Calculations on GeSb2Po2Te2 (R-3m) with r2SCAN+rVV10 yield a magnetic moment of 0.00 μB per formula unit.
With r2SCAN+U, we obtain for K2Fe(SeO4)2·2H2O (P-1) a magnetic moment of 0.00 μB per formula unit.
Calculations on Pb4O7 (P-1) with HSE06 yield a magnetic moment of 0.00 μB per formula unit.
Calculations on Be(HCO3)2 (C2221) with r2SCAN+rVV10 yield a magnetic moment of 0.00 μB per formula unit.
With r2SCAN, we obtain for Cs3OBr (P63/mmc) a magnetic moment of 0.00 μB per formula unit.
With r2SCAN, we obtain for NaBO2 (R-3c) a magnetic moment of 0.00 μB per formula unit.
With r2SCAN+rVV10, we obtain for CsHfReN4 (P63) a magnetic moment of 0.00 μB per formula unit.
With r2SCAN+rVV10, we obtain for Rb4Np3PuS8 (R-3m) a magnetic moment of 9.00 μB per formula unit.
Calculations on Hf3B4Bi3 (P-3m1) with r2SCAN+rVV10 yield a magnetic moment of 0.00 μB per formula unit.
Calculations on La2Zr3Ge4 (Pnma) with r2SCAN yield a magnetic moment of 1.81 μB per formula unit.
Calculations on Co3Pd4Ni (Pmm2) with HSE12s (remark: another spin order may be lower) yield a magnetic moment of 9.20 μB per formula unit.
With HSE06, we obtain for LiCrPBr (P3m1) (remark: another spin order may be lower) a magnetic moment of 3.0 μB per formula unit.
Calculations on Ta4GaC3 (P63/mmc) with r2SCAN yield a magnetic moment of 0.00 μB per formula unit.
Calculations on WRu6Ir (P-6m2) with r2SCAN yield a magnetic moment of 0.00 μB per formula unit.
With r2SCAN, we obtain for Sr2LaRuO6 (R-3) (remark: not the ground state) a magnetic moment of 3.0 μB per formula unit.
With LDA, we obtain for Li2Mg2Cu (R-3m) a magnetic moment of 0.00 μB per formula unit.
With PBE, we obtain for La3In (P63/mmc) a magnetic moment of 0.00 μB per formula unit.
Calculations on CuNiO2 (C2/m) with r2SCAN (remark: other calculations of this phase find no net moment) yield a magnetic moment of 1.0 μB per formula unit.
Calculations on MnRuCoGa (F-43m) with HSE06 (remark: other calculations of this phase find no net moment) yield a magnetic moment of 5.01 μB per formula unit.
Calculations on MgCrSi4O10 (P4/ncc) with HISS (remark: other calculations of this phase find no net moment) yield a magnetic moment of 4.0 μB per formula unit.
With PBEsol, we obtain for RaSrSb (I4/mmm) a magnetic moment of 0.00 μB per formula unit.
Calculations on BiAsSe3 (P21/c) with vdW-DF-cx yield a magnetic moment of 0.00 μB per formula unit.
Calculations on UO2Br2 (I4/mmm) with r2SCAN+D4 yield a magnetic moment of 0.00 μB per formula unit.
With PBE+U, we obtain for NaCr8O13 (R-3) (remark: another spin order may be lower) a magnetic moment of 22.99 μB per formula unit.
With r2SCAN+U, we obtain for NaCrW2O8 (P2/c) a magnetic moment of 0.00 μB per formula unit.
With r2SCAN+rVV10, we obtain for LiBeN (P21/c) a magnetic moment of 0.00 μB per formula unit.
With PBE, we obtain for Fe3Ni20B6 (Fm-3m) a magnetic moment of 12.70 μB per formula unit.
Calculations on CaHgO2 (R-3m) with r2SCAN+rVV10 yield a magnetic moment of 0.00 μB per formula unit.
Calculations on PbBiTe (P-3m1) with r2SCAN+rVV10 yield a magnetic moment of 0.00 μB per formula unit.
Calculations on CsUO3I (Cmcm) with r2SCAN yield a magnetic moment of 0.00 μB per formula unit.
Calculations on Fe4Co (C2/m) with PBEsol yield a magnetic moment of 11.28 μB per formula unit.
Calculations on CsCl-type KF with r2SCAN yield a magnetic moment of 0.00 μB per formula unit.